Calculated properties

With r2SCAN meta-GGA, we obtain for Ho3YN4 [Pm-3m] a splitting of the top two valence bands of 0.00 eV.

Calculations on monoclinic BiF$_7$Sn [P2$_1$/c] with r2SCAN meta-GGA yield a splitting of the top two valence bands of 0.19 eV.